GaNbOCl5 (space group P-1)
functional: r2SCAN
net magnetic moment: 0.00 μB/formula unit

Tl2NiGeO5 (space group P1)
functional: r2SCAN+U
net magnetic moment: 0.00 μB/formula unit

WReSe3Te (space group Imm2)
functional: PBE
remark: another spin order may be lower
net magnetic moment: 0.58 μB/formula unit

KB2PO6 (space group P21)
functional: r2SCAN
net magnetic moment: 0.00 μB/formula unit

PdAgSb (space group F-43m)
functional: r2SCAN+rVV10
net magnetic moment: 0.00 μB/formula unit

KCuHfSe3 (space group Cmcm)
functional: r2SCAN+rVV10
net magnetic moment: 0.00 μB/formula unit

Ta3Mn3Sb2 (space group Pmm2)
functional: rev-vdW-DF2
remark: another spin order may be lower
net magnetic moment: 5.41 μB/formula unit

CrGeTe2 (space group Pnnm)
functional: LDA
remark: another spin order may be lower
net magnetic moment: 4.00 μB/formula unit